DFT results

compound; space group; system; theory; remark; result
Ba2Ti3S8; C2/m; -; r2SCAN+rVV10; -; "Bader partial charge averaged over Ba sites 1.50 e; Bader partial charge averaged over Ti sites 1.90 e; Bader partial charge averaged over S sites -1.09 e"
USn; R-3m; -; PBEsol; -; volume per atom 23 Å³/atom
Gd2Zr2O7; C2/m; at 600 K; r2SCAN; -; "cubic force at classical thermal amplitudes (% of harmonic) 21; percentage share of four-phonon interactions in the scattering of heat-conducting phonons 21; 100 × κC/(κP + κC) 20"
PtCr2Te6; P-31m; -; r2SCAN+rVV10; -; "Pt 5d PDOS at EF (states/eV/Pt atom) 0.16; Cr 3d PDOS at EF (states/eV/Cr atom) 0.28; Te 5s PDOS at EF (states/eV/Te atom) 0.008; Te 5p PDOS at EF (states/eV/Te atom) 0.52"
Sc3O4Br; Cmcm; -; r2SCAN; without LO-TO splitting; top zone-centre optical mode 652 1/cm
C10H8CdN6Se2; P2_1/c; -; r2SCAN+rVV10; -; "elastic constant C11 20.7 GPa; elastic constant C12 5.0 GPa; elastic constant C13 9.6 GPa; elastic constant C22 35.8 GPa; elastic constant C23 10.0 GPa; elastic constant C33 21.0 GPa"
Mg4MnO5; C2/m; (101) slab, outermost layer Mg4MnO5, subsurface Mg4MnO5, from the bulk band edges; HSE06; -; surface IP 4.3 eV
Cu6ZnAl; P-6m2; -; rMS-RPBEl; -; volume per atom 12 Å³/atom
Ba2MnO4; Pnma; -; r2SCAN+U; -; "elastic constant C44 17.8 GPa; elastic constant C55 29.3 GPa; elastic constant C66 15.4 GPa"
Eu2H3I; P-3m1; -; r2SCAN with spin–orbit coupling; -; orbital magnetic moment of europium with spins along the a axis -0.055 μ_B
HfNbSb; Pmmn; -; r2SCAN; -; "Im ε_inter at ħω = 0.5 eV 55; Im ε_inter at ħω = 0.75 eV 52; Im ε_inter at ħω = 1 eV 39; Im ε_inter at ħω = 1.25 eV 28; Im ε_inter at ħω = 1.5 eV 24; Im ε_inter at ħω = 2 eV 23"
PdAuTeO6; C2/c; at 300 K; r2SCAN; -; "phononic part of the thermal conductivity 11 W/m·K; isotopically pure lattice thermal conductivity 11 W/m·K; lattice thermal conductivity of a polycrystal with 100 nm grains 6.6 W/m·K; phononic thermal diffusivity 4.5 mm²/s; heat capacity at constant volume (Cv) 2.50 MJ/(m³ K); anharmonic phonon line width in % of frequency (heat-capacity-weighted average) 0.84"
sellaite (MgF2); -; S_{F}; HSE06; further charges may be stable; "zero-phonon energy for hole capture at a centre of charge -1 5.66 eV; average vibrational quantum for hole capture by a center of charge -1 59 meV"
YAg4In; F-43m; -; r2SCAN; -; "threshold photon energy ħω_ib for interband absorption 0.50 eV; plasmonic figure of merit −ε′/ε″ at 633 nm 0.70; solar absorptance αs (opaque) 28 %; luminous transmittance T_lum for a 10 nm thin film 16 %; mean ε2 over 800–2500 nm (interband only, no Drude term) 56"
La5Au2Sn; I4/mcm; -; r2SCAN; -; "Bader partial charge averaged over La sites 1.15 e; Bader partial charge averaged over Au sites -1.87 e; Bader partial charge averaged over Sn sites -2.02 e"
RuCo3GeSi3; R3; -; LDA; doubtful: it includes the strain energy of another functional's geometry; formation energy -0.6 eV/atom